r2SCAN+rVV10 predicts that rhombohedral BeZr6Cl12 (R-3, no. 148) has a volume of the conventional unit cell (hexagonal axes, Z = 3) of 1323 Å³ and a volume per atom of 23.21 Å³.
RPBE predicts that MnP-type nickel germanide has a volume of the conventional unit cell (Z = 4) of 114.0 Å³.
LDA predicts that orthorhombic BaSrMg2SeS3 (Pmm2, no. 25) has a conventional cell volume (8 atoms) of 190.3 Å³.
r2SCAN+D3(BJ)-ATM+SOC gives stannite Cu2CdGeTe4 a unit cell volume (16 atoms) of 452.6 Å³.
r²SCAN gives hexagonal Zr2AgC (P6_3/mmc, no. 194) a cell volume V of 139.2 Å³ and a number of formula units Z of 2.
r2SCAN+rVV10 predicts that tetragonal RuO(NO3)2 (P4bm, no. 100) has a volume of the conventional unit cell of 246.4 Å³, a number of atoms in the cell of 20 and a volume per atom of 12.32 Å³.
PBEsol gives monoclinic FrRbK2Br2Cl2 (P2/m, no. 10) a cell volume V (8 atoms) of 298.9 Å³.
PET-OMat-S (machine-learned potential) predicts that rhombohedral BiInN2 (R-3m, no. 166) has a unit cell volume (hexagonal axes) of 180.0 Å³ and a number of atoms in the cell of 12.
PBEsol predicts that orthorhombic TaReNiB2 (Imm2, no. 44) has a cell volume (10 atoms) of 102.8 Å³.
WC predicts that CsCl-type AgLi (Pm-3m, no. 221) has a cell volume V of 30.18 Å³ and a number of formula units Z of 1.
r²SCAN predicts that Ca2Au2PbBi (P3m1) has a cell volume of 156.2 Å³ and a number of atoms in the cell of 6.
MACE-MPA-0 (machine-learned potential) gives B2 TiAu (Pm-3m, no. 221) a conventional cell volume of 34.97 Å³ and a number of atoms in the cell of 2.